When NiSn24Ge7Te32 in R3m is calculated with r2SCAN+rVV10 (remark: the magnetic order is undecided), the maximum on-site magnetic moment is 1.20 Bohr magnetons, the magnetisation μ_0M is 0.00 T, the absolute spin polarisation at the Fermi level is 0.00 % and the magnetic energy difference ΔE = E_other − E_FM (lowest-energy other order) is -3 meV per magnetic atom.